{"formula": "SiS", "sg": "Pnma, No. 62", "xc": "r2SCAN+D4", "decomposition energy ΔEd (compound minus competing phases) [meV per atom]": 438}
{"formula": "Ca3HgCo16O32", "sg": "P1", "xc": "r2SCAN+U", "remark": "with spin-orbit coupling", "decomposition energy ΔEd (compound minus competing phases) [meV per atom]": 66}
{"formula": "Ta6NbPdSe", "sg": "P4/nmm, No. 129", "xc": "rev-vdW-DF2", "decomposition energy ΔEd (compound minus competing phases) [meV per atom]": 37, "Fermi-level density of states [per eV per atom]": 0.83}
{"formula": "Pt3Pb2Te2", "sg": "Pmmn, No. 59", "xc": "r²SCAN", "remark": "with spin-orbit coupling", "decomposition energy ΔEd (compound minus competing phases) [meV per atom]": 70}
{"formula": "Mn3Al2Si4", "sg": "I4/mmm", "xc": "r²SCAN", "decomposition energy ΔEd (compound minus competing phases) [meV per atom]": 32, "Fermi-level density of states [per eV per atom]": 0.14}
{"formula": "La2FeRhTe6", "sg": "P2_1/m, No. 11", "xc": "r2SCAN+rVV10", "decomposition energy ΔEd (compound minus competing phases) [meV per atom]": 81, "Fermi-level density of states [per eV per atom]": 0.33}
{"formula": "KNa5AlAs3", "sg": "P-1, No. 2", "xc": "r²SCAN", "decomposition energy ΔEd (compound minus competing phases) [meV per atom]": 32}
{"formula": "MoCuAsS", "sg": "R3m, No. 160", "xc": "r2SCAN+rVV10", "decomposition energy ΔEd (compound minus competing phases) [meV per atom]": 77}
{"formula": "WSi2O7", "sg": "C2", "xc": "r2SCAN+rVV10", "decomposition energy ΔEd (compound minus competing phases) [meV per atom]": 16}
{"formula": "Mg4Hg", "sg": "I4/m, No. 87", "xc": "r²SCAN", "remark": "with spin-orbit coupling", "decomposition energy ΔEd (compound minus competing phases) [meV per atom]": 65}